Ba3O2At2 (space group #12)
functional: r2SCAN+rVV10
energy above hull: 22 meV/atom
density: 6.11 g/cm³
formation energy with spin-orbit coupling: -2.397 eV/atom

ZrPtAuIn (space group #216)
functional: r2SCAN
absorption of a small sphere in water (400 to 700 nm): 17 μm²/μm³
absorption of a small sphere in water (700 to 1350 nm): 5.7 μm²/μm³

Ag6RuF12 (space group #148)
functional: r2SCAN
mean phonon frequency (Ag): 97 cm-1
mean phonon frequency (Ru): 271 cm-1
mean phonon frequency (F): 243 cm-1

BaSrCa2Sb2O (space group #107)
functional: r2SCAN
remark: signs depend on the cell's orientation
second-harmonic coefficient (d31): 13.3 pm/V
second-harmonic coefficient (d33): 2.42 pm/V